KPaI₆ in C2/m, No. 12
functional: HSE
computed band gap: 2.5 eV

Sr₂Rh₃ZnSb₄ in P4̄m2, No. 115, Mössbauer hyperfine parameters of 121Sb
functional: r²SCAN
average Mössbauer isomer shift (IS) referenced to InSb: 1.38 mm/s